DFT results

[HSE06 + SOC] GaP0.5Sb0.5/AlP grown on GaAs(001): conduction band offset ΔEc (positive if lower in GaP0.5Sb0.5) = -0.688 eV, valence band offset ΔEv (positive if lower in AlP) = 1.32 eV, calculated Eg(GaP0.5Sb0.5) = 1.25 eV, calculated Eg(AlP) = 1.89 eV
[HSE06 + SOC] In0.375Ga0.625As0.4375Sb0.5625/In0.3125Al0.6875As0.6875Sb0.3125 grown on InAs(001): conduction band offset ΔEc (positive if lower in In0.375Ga0.625As0.4375Sb0.5625) = 0.523 eV, valence band offset ΔEv (positive if lower in In0.3125Al0.6875As0.6875Sb0.3125) = 0.363 eV, calculated Eg(In0.375Ga0.625As0.4375Sb0.5625) = 0.323 eV, calculated Eg(In0.3125Al0.6875As0.6875Sb0.3125) = 1.21 eV
[HSE06 + SOC] AlAs0.9375P0.0625/Al0.25Ga0.75As grown on GaAs(001): conduction band offset ΔEc (positive if lower in AlAs0.9375P0.0625) = 0.107 eV, valence band offset ΔEv (positive if lower in Al0.25Ga0.75As) = -0.471 eV, calculated Eg(AlAs0.9375P0.0625) = 1.987 eV, calculated Eg(Al0.25Ga0.75As) = 1.623 eV
[HSE06 + SOC] GaAs0.5625P0.3125Sb0.125/AlAs0.25P0.75 grown on GaAs(001): conduction band offset ΔEc (positive if lower in GaAs0.5625P0.3125Sb0.125) = -0.385 eV, valence band offset ΔEv (positive if lower in AlAs0.25P0.75) = 0.901 eV, calculated Eg(GaAs0.5625P0.3125Sb0.125) = 1.354 eV, calculated Eg(AlAs0.25P0.75) = 1.870 eV
[HSE06 + SOC] Si0.6875Ge0.3125/Ge grown on Ge(001): conduction band offset ΔEc (positive if lower in Si0.6875Ge0.3125) = 0.518 eV, valence band offset ΔEv (positive if lower in Ge) = -0.371 eV, calculated Eg(Si0.6875Ge0.3125) = 0.568 eV, calculated Eg(Ge) = 0.716 eV
[HSE06 + SOC] Hg0.125Zn0.875Se/Ge grown on Ge(110) (remark: this method failed a lab check: barrier for electrons): conduction band offset ΔEc (positive if lower in Hg0.125Zn0.875Se) = 0.113 eV
[HSE06 + SOC] InAs/GaAs0.0625Sb0.9375 grown on GaSb(001): conduction band offset ΔEc (positive if lower in InAs) = 0.783 eV, valence band offset ΔEv (positive if lower in GaAs0.0625Sb0.9375) = -0.546 eV, calculated Eg(InAs) = 0.263 eV, calculated Eg(GaAs0.0625Sb0.9375) = 0.500 eV
[HSE06 + SOC] In0.25Ga0.75As/GaAs0.5Sb0.5 grown on GaAs0.5Sb0.5(001): conduction band offset ΔEc (positive if lower in In0.25Ga0.75As) = 0.406 eV, valence band offset ΔEv (positive if lower in GaAs0.5Sb0.5) = -0.273 eV, calculated Eg(In0.25Ga0.75As) = 0.620 eV, calculated Eg(GaAs0.5Sb0.5) = 0.754 eV
[HSE06 + SOC] In0.875Ga0.125As/In0.25Al0.75As0.6875Sb0.3125 grown on In0.625Al0.375As(001): conduction band offset ΔEc (positive if lower in In0.875Ga0.125As) = 1.08 eV, valence band offset ΔEv (positive if lower in In0.25Al0.75As0.6875Sb0.3125) = 0.110 eV, calculated Eg(In0.875Ga0.125As) = 0.362 eV, calculated Eg(In0.25Al0.75As0.6875Sb0.3125) = 1.55 eV
[HSE06 + SOC] In0.875Ga0.125As/AlAs0.5Sb0.5 grown on GaSb(001): conduction band offset ΔEc (positive if lower in In0.875Ga0.125As) = 1.07 eV, valence band offset ΔEv (positive if lower in AlAs0.5Sb0.5) = 0.0340 eV, calculated Eg(In0.875Ga0.125As) = 0.218 eV, calculated Eg(AlAs0.5Sb0.5) = 1.32 eV
[HSE06 + SOC] GaAs/In0.1875Al0.375Ga0.4375As on In0.125Al0.875As(001): conduction band offset ΔEc (positive if lower in GaAs) = 0.183 eV, valence band offset ΔEv (positive if lower in In0.1875Al0.375Ga0.4375As) = 0.234 eV, calculated Eg(GaAs) = 1.14 eV, calculated Eg(In0.1875Al0.375Ga0.4375As) = 1.56 eV
[HSE06 + SOC] AlAs0.375Sb0.625/GaAs0.6875Sb0.3125 grown on InP(001): conduction band offset ΔEc (positive if lower in AlAs0.375Sb0.625) = -0.543 eV, valence band offset ΔEv (positive if lower in GaAs0.6875Sb0.3125) = -0.243 eV, calculated Eg(AlAs0.375Sb0.625) = 1.414 eV, calculated Eg(GaAs0.6875Sb0.3125) = 0.628 eV
[a dielectric-dependent hybrid + SOC] K0.5Ag0.5NbO3/KTa0.5Nb0.5O3 grown on K0.5Ag0.5NbO3(001) (remark: this method failed a lab check: barrier for electrons): conduction band offset ΔEc (positive if lower in K0.5Ag0.5NbO3) = 0.221 eV
[HSE06 + SOC] InP/In0.625Al0.375As0.75P0.25 grown on InP(001): conduction band offset ΔEc (positive if lower in InP) = 0.159 eV, valence band offset ΔEv (positive if lower in In0.625Al0.375As0.75P0.25) = -0.174 eV, calculated Eg(InP) = 1.384 eV, calculated Eg(In0.625Al0.375As0.75P0.25) = 1.369 eV
[HSE06 + SOC] AlSb/GaAs0.3125Sb0.6875 grown on InAs(001): conduction band offset ΔEc (positive if lower in AlSb) = -0.713 eV, valence band offset ΔEv (positive if lower in GaAs0.3125Sb0.6875) = -0.354 eV, calculated Eg(AlSb) = 1.419 eV, calculated Eg(GaAs0.3125Sb0.6875) = 0.353 eV
[a dielectric-dependent hybrid + SOC] YLuO3/Sr0.5Pb0.5Zr0.5Ge0.5O3 grown on YLuO3(001) (remark: this method failed a lab check: barrier for electrons): conduction band offset ΔEc (positive if lower in YLuO3) = -1.932 eV
[HSE06 + SOC] GaAs0.1875Sb0.8125/GaSb grown on GaSb(110): conduction band offset ΔEc (positive if lower in GaAs0.1875Sb0.8125) = 0.329 eV, valence band offset ΔEv (positive if lower in GaSb) = -0.048 eV, calculated Eg(GaAs0.1875Sb0.8125) = 0.312 eV, calculated Eg(GaSb) = 0.593 eV
[a dielectric-dependent hybrid + SOC] β-Al0.75In0.25GaO3/β-Al0.5Ga1.5O3 grown on β-Ga2O3(−201): conduction band offset ΔEc (positive if lower in β-Al0.75In0.25GaO3) = -0.193 eV, calculated Eg(β-Al0.75In0.25GaO3) = 5.53 eV, calculated Eg(β-Al0.5Ga1.5O3) = 5.41 eV
[HSE06 + SOC] InP0.125Sb0.875/InSb on InSb(001) (remark: a layer has next to no gap): conduction band offset ΔEc (positive if lower in InP0.125Sb0.875) = 0.124 eV, valence band offset ΔEv (positive if lower in InSb) = -0.00756 eV, calculated Eg(InP0.125Sb0.875) = -0.0393 eV, calculated Eg(InSb) = 0.0771 eV
[HSE06 + SOC] GaAs0.5Sb0.5/In0.25Al0.75As grown on In0.05Ga0.95As(001): conduction band offset ΔEc (positive if lower in GaAs0.5Sb0.5) = -0.00232 eV, valence band offset ΔEv (positive if lower in In0.25Al0.75As) = 0.965 eV, calculated Eg(GaAs0.5Sb0.5) = 0.863 eV, calculated Eg(In0.25Al0.75As) = 1.83 eV
[HSE06 + SOC] In0.25Ga0.75P/In0.375Ga0.625P grown on GaAs(001): conduction band offset ΔEc (positive if lower in In0.25Ga0.75P) = -0.023 eV, valence band offset ΔEv (positive if lower in In0.375Ga0.625P) = 0.055 eV, calculated Eg(In0.25Ga0.75P) = 1.919 eV, calculated Eg(In0.375Ga0.625P) = 1.951 eV
[a dielectric-dependent hybrid + SOC] β-AlIn0.5Ga0.5O3/β-Al0.25In0.25Ga1.5O3 grown on β-Ga2O3(010): conduction band offset ΔEc (positive if lower in β-AlIn0.5Ga0.5O3) = -0.044 eV, calculated Eg(β-AlIn0.5Ga0.5O3) = 5.138 eV, calculated Eg(β-Al0.25In0.25Ga1.5O3) = 5.016 eV
[HSE06 + SOC] GaAs0.875Sb0.125/In0.25Al0.75P0.9375Sb0.0625 grown on GaAs(110): conduction band offset ΔEc (positive if lower in GaAs0.875Sb0.125) = 0.021 eV, valence band offset ΔEv (positive if lower in In0.25Al0.75P0.9375Sb0.0625) = 0.819 eV, calculated Eg(GaAs0.875Sb0.125) = 1.073 eV, calculated Eg(In0.25Al0.75P0.9375Sb0.0625) = 1.914 eV
[a dielectric-dependent hybrid + SOC] Sr0.5Ca0.5Hf0.5Sn0.5O3/CaSnO3 on Sr0.5Ca0.5Hf0.5Sn0.5O3(001) (remark: this method failed a lab check: barrier for electrons): conduction band offset ΔEc (positive if lower in Sr0.5Ca0.5Hf0.5Sn0.5O3) = -2.117 eV
[a dielectric-dependent hybrid + SOC] KTa0.5Nb0.5O3/PbSnO3 grown on KTa0.5Nb0.5O3(001) (remark: this method failed a lab check: barrier for electrons): conduction band offset ΔEc (positive if lower in KTa0.5Nb0.5O3) = 0.376 eV
[HSE06 + SOC] AlAs/AlP grown on AlAs0.4375P0.5625(110): conduction band offset ΔEc (positive if lower in AlAs) = -0.156 eV, valence band offset ΔEv (positive if lower in AlP) = 0.589 eV, calculated Eg(AlAs) = 1.72 eV, calculated Eg(AlP) = 2.16 eV
[HSE06 + SOC] Al0.1875Ga0.8125As/Ge grown on GaAs(110) (remark: this method failed a lab check: barrier for electrons): conduction band offset ΔEc (positive if lower in Al0.1875Ga0.8125As) = -0.101 eV
[a dielectric-dependent hybrid + SOC] SrTiO3/BaTiO3 grown on NdScO3(001) (remark: this method failed a lab check: barrier for electrons): conduction band offset ΔEc (positive if lower in SrTiO3) = -0.179 eV
[HSE06 + SOC] Si0.1875Ge0.6875Sn0.125/Ge grown on Ge(001): conduction band offset ΔEc (positive if lower in Si0.1875Ge0.6875Sn0.125) = -0.0247 eV, valence band offset ΔEv (positive if lower in Ge) = 0.0764 eV, calculated Eg(Si0.1875Ge0.6875Sn0.125) = 0.664 eV, calculated Eg(Ge) = 0.716 eV
[HSE06 + SOC] In0.0625Al0.9375As/GaAs0.75Sb0.25 grown on In0.0625Al0.9375As(110): conduction band offset ΔEc (positive if lower in In0.0625Al0.9375As) = -0.134 eV, valence band offset ΔEv (positive if lower in GaAs0.75Sb0.25) = -0.902 eV, calculated Eg(In0.0625Al0.9375As) = 1.975 eV, calculated Eg(GaAs0.75Sb0.25) = 0.939 eV
[HSE06 + SOC] MgS/MgS0.9375Te0.0625 grown on MgS0.875Te0.125(001): conduction band offset ΔEc (positive if lower in MgS) = -0.0550 eV, valence band offset ΔEv (positive if lower in MgS0.9375Te0.0625) = -0.744 eV, calculated Eg(MgS) = 4.42 eV, calculated Eg(MgS0.9375Te0.0625) = 3.62 eV
[HSE06 + SOC] Mg0.0625Zn0.9375O/Mg0.375Zn0.625O on Mg0.3125Zn0.6875O(0001): conduction band offset ΔEc (positive if lower in Mg0.0625Zn0.9375O) = 0.438 eV, calculated Eg(Mg0.0625Zn0.9375O) = 2.606 eV, calculated Eg(Mg0.375Zn0.625O) = 3.341 eV